At the DFT-r2SCAN level, Gd3Mg2Au3In in Amm2 shows a heat of formation of -0.75 eV/atom.
According to optB88-vdW, α-As2Te3 in C2/m has an elastic constant C33 of 41.6 GPa, an elastic constant C44 of 35.5 GPa and an elastic constant C66 of 11.0 GPa.
At the r²SCAN+rVV10 with HSE06 band edges level, a TaSi₂ (0001) [P6₄22] contact to Ge₂As₂Te₅ (0001) [P-3m1] (remark: this method failed a lab check: a barrier's change between two metals on one substrate) shows an n-SBH of 0.09 eV and a p-SBH of 0.36 eV.
According to r²SCAN+rVV10, the NbTe₅ (021) surface in Cmcm, No. 63 has a surface energy per unit area of 0.26 J/m2.
According to DFT-PBEsol, HfFe₄Al₈ in I4/mmm, No. 139 has a λ_ep (minority spin) of 0.38 and a spin-resolved λ_tr for the minority channel of 0.32.
At the DFT-r2SCAN level, spinel Cu₂GeO₄ (temperature: 600 K) shows a median velocity of phonons carrying heat along the worst-conducting direction of 1.8 km s⁻¹ and a τ_median of heat carriers along the axis of smallest κ of 10 ps.
According to r²SCAN+rVV10, P4/mmm TiAlN2(110) [rock salt (100)] on P63/mmc LiO(10-10) has a shortest distance across the interface of 1.69 angstrom and an interfacial dipole of -0.353 eV.
At the DFT-r2SCAN level, the PrNiZn (10-12) surface in P-62m, No. 189 (spin polarization neglected) shows a surface energy per unit area of 1.08 J/m2.
According to the RPA on the bulk modulus (on r²SCAN's orbitals), Mg5ZnO6 in C2/m has a B_0 (RPA) of 170 GPa.
According to DFT-r2SCAN, HfRhGe in P-62m has a plasma energy of 2.87 eV, a root-mean-square Fermi velocity of 3.04 ×10⁵ m/s, an electrical resistivity times electron MFP of 19.4 ×10⁻¹⁶ Ω m², a lowest free-carrier plasma energy of 2.35 eV, a ħω_p (max) of 3.70 eV and a product of resistivity and electron mean free path along the most favourable axis of 13.4 ×10⁻¹⁶ Ω m².
At the r²SCAN+U level, YCoB₅O₁₀ in P2₁/c, No. 14 shows a C44 of 76.0 GPa, a C55 of 76.3 GPa, a C66 of 66.5 GPa, a C15 of 44.6 GPa, a C25 of 10.1 GPa and a C35 of -10.4 GPa.
According to r²SCAN+rVV10, the Cs₄MnAs₂S₈ (-111) surface in P-1, No. 2 (S termination above 2 Cs) has a local magnetic moment of the topmost Mn atoms of 4.19 μ_B.
At the DFT-r2SCAN level, BaAg in Pm-3m, No. 221 shows an electron occupation of the 5p subshell per barium atom of 6.0, a centroid of the occupied Ba 5p PDOS (E_F = 0) of -14.41 eV, an electron occupation of the 4d subshell per silver atom of 9.9 and a centroid of the occupied Ag 4d PDOS (E_F = 0) of -4.89 eV.
At the MACE-MPA-0 (machine-learned potential) level, HfTiSi in P4/nmm, No. 129 shows a volume of 17.1 A^3/atom.
According to DFT-r2SCAN, La₂CuGa₃ in P-6m2, No. 187 has an orbital-resolved DOS at E_F for La 5d (eV⁻¹ per La atom) of 1.11, an orbital-resolved DOS at E_F for La 4f (eV⁻¹ per La atom) of 0.11, an orbital-resolved DOS at E_F for Cu 3d (eV⁻¹ per Cu atom) of 0.18, an orbital-resolved DOS at E_F for Ga 4s (eV⁻¹ per Ga atom) of 0.015 and an orbital-resolved DOS at E_F for Ga 4p (eV⁻¹ per Ga atom) of 0.51.
At the r²SCAN+rVV10 level, Sr₄SbPO in I4mm, No. 107 (temperature: 300 K) shows a phonon thermal conductivity (κ_ph) of 1.7 W/m-K, a monoisotopic lattice thermal conductivity of 1.7 W/m-K, a lattice contribution to the thermal conductivity with 100 nm grains of 1.2 W/m-K, a lattice thermal diffusivity α_L of 1.2 mm²/s, a C_V of 1.37 MJ/(m³ K) and a heat-capacity-weighted anharmonic linewidth-to-frequency ratio in percent of 3.7.